Simulation summary

r2SCAN+rVV10 predicts that Na3AlP2 (space group #72) has a unit cell volume (24 atoms) of 527.8 Å³.
HSE06 predicts that Ge2As2O (space group #36) has a unit cell volume of 439.8 Å³ and a number of atoms in the cell of 20.
r2SCAN predicts that NiPt (space group #6) has a unit cell volume (Z = 24) of 637.0 Å³.
r2SCAN gives ScCd2 (space group #191) a unit cell volume (Z = 1) of 64.76 Å³.
r2SCAN gives Sc2CoSi2 (space group #12) a unit cell volume of 319.5 Å³ and a number of formula units Z of 4.
SevenNet-0 (machine-learned potential) predicts that Ca2CrRh3 (space group #166) has a unit cell volume (hexagonal axes, 18 atoms) of 326.5 Å³.
r2SCAN gives ordered Mg0.5Zn0.5S (space group #156) a unit cell volume of 84.52 Å³ and a number of atoms in the cell of 4.
PBEsol gives BaZrSe3 (space group Pm-3m) a unit cell volume of 140.6 Å³ and a number of formula units Z of 1.
r2SCAN predicts that ScIn2Se4 (space group Imma) has a unit cell volume of 756.2 Å³ and a number of atoms in the cell of 28.
r2SCAN+rVV10 predicts that β-Li2SO4 (space group #14) has a unit cell volume (28 atoms) of 319.8 Å³.
HSE06 predicts that ScSbSe (space group #129) has a unit cell volume (6 atoms) of 143.6 Å³.
vdW-DF-cx gives Nb2CoNiSi2 (space group R-3m) a unit cell volume (hexagonal axes) of 273.8 Å³ and a number of formula units Z of 3.
PET-OMat-S (machine-learned potential) gives ZnO (space group #156) a unit cell volume (Z = 5) of 124.0 Å³.
r2SCAN predicts that Sr2Lu2Cu2SeS5 (space group Cm) has a unit cell volume (24 atoms) of 514.2 Å³ and a volume per atom of 21.43 Å³.
LDA predicts that La2Ag2ZnHgGa4 (space group #21) has a unit cell volume of 397.7 Å³ and a number of formula units Z of 2.
r2SCAN predicts that VNi3Pt6 (space group #11) has a unit cell volume (Z = 2) of 277.2 Å³.
HSE06 predicts that Zn2Mo3O8 (space group #186) has a unit cell volume (26 atoms) of 284.7 Å³.
PET-OMAD-S (machine-learned potential) predicts that InAlGaP3 (space group #8) has a unit cell volume of 528.5 Å³, a number of formula units Z of 4 and a volume per atom of 22.02 Å³.
HSE06 gives AlGe3C3N (space group #6) a unit cell volume of 92.76 Å³, a number of formula units Z of 1 and a volume per atom of 11.59 Å³.
r2SCAN gives NaLa2InS5 (space group #36) a unit cell volume (36 atoms) of 837.7 Å³.
PBEsol gives Ta2Si3C5 (space group #8) a unit cell volume (20 atoms) of 235.0 Å³.
PBEsol predicts that La4FeCuCo2Ge8 (space group #8) has a unit cell volume (Z = 2) of 605.0 Å³.
r2SCAN predicts that Pt3Ag5 (space group R-3m) has a unit cell volume (hexagonal axes, 24 atoms) of 391.0 Å³.
r2SCAN predicts that Pu4LaCo3 (space group #140) (remark: doubtful) has a unit cell volume (32 atoms) of 692.1 Å³ and a volume per atom of 21.63 Å³.
MACE-MPA-0+D3(BJ) (machine-learned potential) predicts that CsRbPtH2 (space group #160) has a unit cell volume (hexagonal axes) of 435.1 Å³ and a number of formula units Z of 3.
r2SCAN predicts that Ga27As25N2 (space group P1) has a unit cell volume of 1171 Å³ and a number of atoms in the cell of 54.
r2SCAN predicts that Y2CuGeBi (space group #194) has a unit cell volume (10 atoms) of 238.2 Å³.
r2SCAN-L predicts that marcasite-type RuSb2 (space group Pnnm) has a unit cell volume of 131.1 Å³ and a number of formula units Z of 2.
r2SCAN+U predicts that KIn2PuI6 (space group R3) has a unit cell volume (hexagonal axes, 30 atoms) of 1438 Å³.
r2SCAN+U predicts that Tl2MnF5 (space group #123) has a unit cell volume (8 atoms) of 149.8 Å³.
r2SCAN predicts that L21 TiCo2Al has a unit cell volume (16 atoms) of 195.0 Å³ and a volume per atom of 12.19 Å³.
PBE+D3(BJ) gives Al2B2N3P (space group #187) a unit cell volume (8 atoms) of 102.0 Å³ and a volume per atom of 12.74 Å³.